| crystal | symmetry | method | remark | logarithmic volume derivative of the magnetic moment | bulk modulus of elasticity [GPa] |
|---|---|---|---|---|---|
| tetragonal Al2Pt2CoCrTi2 | P-4m2 | r2SCAN meta-GGA | - | 2.28 | 186 |
| rhombohedral Bi2Rh3S2 | R-3m | r2SCAN meta-GGA | - | 5.95 | 102 |
| orthorhombic Co5CrTi6 | Cmmm | r2SCAN meta-GGA | - | 2.98 | 161 |
| NbFe4Pd | F-43m | r2SCAN meta-GGA | - | 0.87 | 180 |
| VNi2Pd | I4/mmm | r2SCAN meta-GGA | - | 5.89 | 213 |
| monoclinic FeHf2Ge | P21/m | r2SCAN meta-GGA | - | 1.52 | 137 |
| tetragonal Ni2YbSi2 | I4/mmm | r2SCAN meta-GGA | - | -1.72 | 129 |
| tetragonal GaPd6V | P4/mmm | r2SCAN meta-GGA | - | 1.75 | 180 |
| tetragonal Ru4FeHf5 | P4/mmm | r2SCAN meta-GGA | - | 2.83 | 199 |
| hexagonal In3Sc5Y | P63/mcm | r2SCAN meta-GGA | - | 0.19 | 66.3 |
| monoclinic Au4MnHf | C2/m | r2SCAN meta-GGA | - | 0.26 | 144 |
| tetragonal Ga5Mn2Sc | I4/mmm | r2SCAN meta-GGA | - | 0.87 | 87.2 |
| orthorhombic GaEr | Cmcm | r2SCAN meta-GGA | 4f moments left out | -0.38 | 76.6 |
| tetragonal Cu4Rh2La | I4/mmm | r2SCAN meta-GGA | - | 1.49 | 142 |